{"compound": "Li1 O1", "space_group": "No. 216", "method": "DFT (PBEsol)", "unit cell volume (8 atoms) [Å³]": 83.86}
{"compound": "Ga5 In1 N4", "space_group": "No. 115", "method": "DFT (r2SCAN)", "cell volume [Å³]": 135.1, "number of formula units Z": 1}
{"compound": "Pt1 S2", "space_group": "No. 164", "method": "PBE+D3(BJ)", "volume of the conventional unit cell [Å³]": 51.65, "number of formula units Z": 1, "volume per atom [Å³]": 17.22}
{"compound": "CuZnP", "space_group": "F-43m", "method": "DFT (PBEsol)", "conventional cell volume (12 atoms) [Å³]": 174.6}
{"compound": "C7 Cr8 P1", "space_group": "No. 5", "method": "DFT (r2SCAN)", "cell volume V [Å³]": 273.0, "number of atoms in the cell": 32}
{"compound": "Hf1 Mo1 Ta2", "space_group": "No. 123", "method": "DFT (r2SCAN)", "volume of the unit cell [Å³]": 73.36, "number of atoms in the cell": 4}
{"compound": "TaWN2", "space_group": "Pmc21", "method": "OFR2", "unit cell volume (8 atoms) [Å³]": 98.14, "volume per atom [Å³]": 12.27}
{"compound": "S6 Sb3 V1", "space_group": "No. 12", "method": "r2SCAN+rVV10", "unit cell volume (80 atoms) [Å³]": 1842}
{"compound": "LaNi4Al8", "space_group": "I4/mmm", "method": "DFT (PBE)", "unit cell volume [Å³]": 388.2, "number of atoms in the cell": 26}
{"compound": "β1-Ni3Si", "method": "DFT (PBEsol)", "cell volume [Å³]": 41.46, "number of atoms in the cell": 4}
{"compound": "Co3 P2 Re1", "space_group": "No. 31", "method": "DFT (r2SCAN)", "conventional cell volume [Å³]": 135.0, "number of atoms in the cell": 12}
{"compound": "Cu1 Fe3", "space_group": "No. 63", "method": "PET-OMat-S (machine-learned potential)", "unit cell volume (16 atoms) [Å³]": 187.4, "volume per atom [Å³]": 11.71}